Formula, Space group, Functional, Result
Zr12Al5GaN6, P-62m, r²SCAN, cell volume 392.5 Å³; number of formula units Z 1
Zr7Al4C10, P-3m1, r²SCAN, volume of the unit cell (Z = 1) 262.9 Å³
WNb6, C2/m, r²SCAN, unit cell volume 246.4 Å³; number of formula units Z 2; volume per atom 17.60 Å³
Na3Al2V3O12, Ia-3d, GGA-PBEsol, cell volume V (Z = 8) 1779 Å³
Hg2MgSTe2, Imm2, LDA, unit cell volume 352.2 Å³; number of atoms in the cell 12; volume per atom 29.35 Å³
K2SrTa2O7, I4/mmm, GGA-PBEsol, unit cell volume (Z = 2) 343.3 Å³; volume per atom 14.31 Å³
Sm2MgGe2, P4/mbm, GGA-PBE, unit cell volume 237.7 Å³; number of atoms in the cell 10; volume per atom 23.77 Å³
HfTa5Mn4, P4/mmm, r²SCAN, cell volume (10 atoms) 152.4 Å³
Sr11Bi3N3Te2, P4mm, r²SCAN, cell volume V 593.4 Å³; number of formula units Z 1
SrGa2, P6/mmm, LDA, unit-cell volume (3 atoms) 72.31 Å³
Mg3CdSe4, Pmn21, r²SCAN, unit cell volume 430.6 Å³; number of formula units Z 2; volume per atom 26.91 Å³
PbZnIn2Se4, Cmc21, r2SCAN+rVV10, unit cell volume 850.6 Å³; number of formula units Z 4